Computed values

Within r2SCAN+rVV10, pyrochlore cadmium pyrotantalate is found to have a volume of the conventional unit cell (Z = 8) of 1112 Å³.